crystal & space group & system & theory & peak τ-scaled power factor σS²/τ at 300 K [×10¹⁰ W/(m K² s)] & peak τ-scaled power factor σS²/τ at 600 K [×10¹⁰ W/(m K² s)] & peak τ-scaled power factor σS²/τ at 900 K [×10¹⁰ W/(m K² s)] \\
\hline
Sr$_3$CaTe$_4$ & Cmmm & holes in the valence band & HSE06 with spin–orbit coupling & 5.2 & 14 & 25 \\